Computed values

Compound; Space group; System; observed; Method; Remark; Work function Φ [eV]
(10-11)-oriented PtCuSn2 surface; P-3m1; terminated by Pt over Sn; -; r²SCAN; -; 4.69
(01-12)-oriented Sn2SbTe3 surface; P-3m1; -; -; r²SCAN; -; 4.34
(101)-oriented Bi2Cu2O2TeSe surface; P4mm; terminated by Bi over O; -; r²SCAN; -; 3.57
(101)-oriented TiNiSi-type YPdAl surface; -; -; -; r²SCAN; -; 3.06
(100)-oriented CoSn4 surface; P4/nbm; 6.2 Å film; -; HSE06; doubtful; 4.25
(10-11)-oriented Ti2GaC MAX phase surface; -; terminated by Ga over Ti; -; r²SCAN; -; 3.99
(100)-oriented ScPdAuAg surface; I-4m2; 6.0 Å film; -; r²SCAN; -; 4.14
Pd5In2Ge; Pbam; (100) surface, 5.6 Å film; -; r²SCAN; -; 4.54
(0001)-oriented NbV2C2 surface; R-3m; -; -; r²SCAN; -; 4.44
(10-11)-oriented hexagonal tantalum diboride surface; -; -; TaB2 (P6/mmm): work function 4.06 eV (extrapolated to 0 K from linear high-temperature dependence); r²SCAN; -; 4.43
(20-1)-oriented Ta12NbO33 surface; C2; terminated by O over O (out of TaO), O, Nb and TaO; -; r²SCAN; -; 6.86
(110)-oriented Cs2AuH2 surface; I4/mmm; -; -; r2SCAN+rVV10; -; 1.96